DFT results

| Crystal | Space group | System | Functional | Remark | Result |
|---|---|---|---|---|---|
| F9 Mg1 Ni2 Tl3 | P-3m1 | - | r2SCAN+U | - | ab-plane hole mass 1.9 m0; mh* along c 1.9 m0 |
| Ca2 Cd1 Np1 O6 | R3 | - | r2SCAN+U | - | average Bader volume per Ca atom 12.3 Å3; average Bader volume per Cd atom 14.7 Å3; average Bader volume per Np atom 14.1 Å3; average Bader volume per O atom 14.9 Å3 |
| orthorhombic ZnGeN2 | Pna21 | - | r2SCAN meta-GGA | - | specific heat c at room temperature 0.429 J/g·K |
| As5 Hf1 La4 | I4 | - | r2SCAN+rVV10 | - | abs(CQ) for Hf 1634 MHz; frequency of the uppermost Hf NQR line 350 MHz |
| F5 Mn1 V1 | C2/c | - | r2SCAN+U and HSE06 | - | strongest IR peak position 544 cm-1; intensity of the strongest IR band 808 km/mol; combined IR intensity of all vibrational modes 2464 km/mol; frequency of the highest polar LO mode 707 cm-1 |
| Cs1 O6 Pu1 Ru1 | P-1 | - | r2SCAN meta-GGA | - | size of the spin moment per ruthenium atom with spin-orbit interaction included 1.17 μ_B |
| Sb1 Se7 Sn4 | Cm | 121Sb Mössbauer spectroscopy | r2SCAN+rVV10 | - | δIS (Sb, rel. to InSb) -6.07 mm/s; antimony nuclear quadrupole coupling e²Qq 2.88 mm/s; antimony electric field gradient (Vzz) -6.57 ×10²¹ V/m²; EFG asymmetry (Sb) 0.18 |
| Cu1 Se1 Te1 Ti6 | P-6 | - | rMS-RPBEl | - | D(E) averaged from about 0.2 eV below to about 0.2 eV above EF 0.614 states/eV per atom |
| Cr2 O7 Si2 | C2/m | - | r2SCAN+U | - | net spin moment 0.00 μB/atom |
| N1 V1 Y2 Zn1 | P4/mmm | - | r2SCAN meta-GGA | - | real permittivity ε′ at 633 nm 0.48; imaginary part of the dielectric constant at a wavelength of 633 nm 21 |
| Au1 La6 S5 | C2/m | - | r2SCAN+rVV10 | - | width of the hyperbolic region 0.00 eV; mean imaginary dielectric constant ε₂ due to interband transitions at wavelengths of 800 to 2500 nm 34 |
| Bi1 Sc1 Te3 | R3m | - | Boltzmann equation in r2SCAN+rVV10 | relaxed again to a volume 8% larger than its try's | fraction of the phonon thermal conductivity carried by interband tunneling at room temperature (r2SCAN BTE) 2.13 %; ratio of κL in the most conductive direction to that in the least conductive at room temperature (Boltzmann transport, r²SCAN) 3.11; lowest directional κL at room temperature (r2SCAN+vdW) 0.97 W m⁻¹ K⁻¹; mode-averaged phonon linewidth normalized by frequency at room temperature in r2SCAN with van der Waals corrections 1.8 %; κl,avg (300 K, phonon BTE, r2SCAN) 2.34 W m⁻¹ K⁻¹ |
| TiSi2(010) (Cmcm)/SrTiO3(100) (Pm-3m) stack | - | - | r2SCAN+rVV10 with HSE06 band edges | this method failed a lab check: a barrier's change between two metals on one substrate | barrier height ΦBn 0.338 eV; barrier height ΦBp 3.00 eV |
| Ni2AuGa | P4/mmm | - | DFT-LDA | - | mean carrier speed at the Fermi energy 2.294 10⁵ m/s |
| Ba1 Ir1 Sr4 | C2/c | - | r2SCAN meta-GGA | - | formation energy from the elements -0.12 eV/atom |
| Cu1 F4 Ni1 | Pc | - | r2SCAN+U | - | formation energy from the elements -2.08 eV/atom |